First-principles data

According to PBE (216 sites), the negatively charged NV center with two side-site germanium atoms in diamond strained by (0%, +2%, −2%) has a zero-field splitting D of 2470 MHz and a dipolar coupling b of ¹³C at C1 of 23.3 MHz.